RaVSe3 (space group Cmc21)
functional: r2SCAN meta-GGA
net magnetic moment μ: 0.2 μB per atom

CuTiF6 (space group P-1)
functional: r2SCAN meta-GGA
high-frequency edge of the phonon DOS: 746 cm⁻¹
highest LO phonon frequency at Γ: 746 cm⁻¹
first moment of the normalized phonon density of states: 292 cm⁻¹
Debye temperature from the mean phonon frequency: 561 K
maximum phonon gap: 11 cm⁻¹
zero-point vibrational energy (ZPVE): 54.4 meV/atom

NiPdTaTe3 (space group P21/m)
functional: r2SCAN+rVV10
size of the Pd NMR quadrupolar coupling CQ: 83.4 MHz
Pd NQR frequency ν_NQR (highest line): 24.3 MHz
principal component of the electric field gradient at the tantalum site: -10.1 ×10²¹ V/m²
asymmetry parameter η of the Ta EFG tensor: 0.37
size of the Ta NMR quadrupolar coupling CQ: 771 MHz
Ta NQR frequency ν_NQR (highest line): 163 MHz

La2Mg4RhIr (space group Amm2)
functional: r2SCAN meta-GGA
unscreened plasma energy of the conduction electrons: 3.14 eV
lowest unscreened intraband plasma energy over electric-field directions: 2.19 eV
lowest plasmon frequency: 11.76 eV
fraction of incident sunlight absorbed by an opaque specimen: 43 %
fraction of daylight transmitted by a 10-nm-thick film: 25 %
spectral extent of optical hyperbolicity: 0.00 eV

rock-salt ThGe (100) on cubic GaAs (110)
functional: r2SCAN+rVV10
remark: this method failed a lab check: work of separation
work of separation: 1.12 J/m2

Zr5Ti4N10 (space group Cmc21)
functional: r2SCAN meta-GGA
density: 5.99 g/cm^3
energy relative to competing phases: 116 meV/atom
cohesion energy: 6.78 eV/atom
N(EF): 0.31 per eV per atom

W (space group Pm-3n), +1.5% biaxial strain in the (001) plane
functional: HSE06 hybrid DFT
lowest optical phonon frequency at Γ (imaginary shown as negative): 93.36 cm⁻¹

CaAgAsO4 (space group Pnma), neutral O vacancy, O-rich
functional: r2SCAN meta-GGA
E_f: 2.5 eV

face-centered cubic Pd (110) on trigonal Si3N4 (10-10)
functional: r2SCAN+rVV10
d_min (film–substrate): 2.04 Å
interface dipole barrier: -1.55 eV

BaZnSnS4 (space group Fdd2)
functional: HSE06 hybrid DFT
computed direct band gap: 3.42 eV
computed band gap in the presence of spin-orbit coupling: 3.39 eV
computed SOC-corrected minimum direct gap: 3.39 eV
experimental value: band gap 3.25 eV (orthorhombic)

2H-Ge, (11-20) biaxial strain, ε∥ = +2.4%, ε⊥ = 0
functional: r2SCAN meta-GGA
lowest optical phonon frequency at Γ (imaginary shown as negative): 61.82 cm⁻¹

Ca5MgS6 (space group C2/m)
functional: r2SCAN meta-GGA
average frequency weighted by the Ca partial VDOS: 191 cm⁻¹
average frequency weighted by the Mg partial VDOS: 174 cm⁻¹
average frequency weighted by the S partial VDOS: 217 cm⁻¹